Simulation summary

1. K3PuCl6 [R-3]: r2SCAN+rVV10 shifted to the HSE06 gap threshold energy for direct absorption of 1 per micrometer 6.12 eV, calculated absorption onset relative to the band gap 2.46 eV, threshold energy for direct absorption of 10 per micrometer 6.35 eV, 589 nm absorption coefficient due to k-conserving transitions 0.00 per μm, maximum theoretical PV efficiency for a 0.5-micrometer-thick absorber (direct absorption only) 0.0 %